Q: What does DFT (r2SCAN) give for orthorhombic ScRhGa$_2$ in Cmcm, no. 63 (remark: metallic, and in good metals electrons carry most of the heat)?
A: The Pugh's ratio B/G is 4.28, the v$_l$ is 4.76 km s⁻¹, the transverse sound velocity is 2.01 km s⁻¹, the average sound velocity is 2.27 km s⁻¹, the θ$_{Debye}$ is 266 K and the minimum phonon thermal conductivity is 0.75 W/m-K.

Task: estimate the DFT (r2SCAN) result for cubic Ba$_4$CePu$_3$O$_{12}$ in Im-3m, no. 229.
Answer: net magnetization 0.00 Bohr magnetons per atom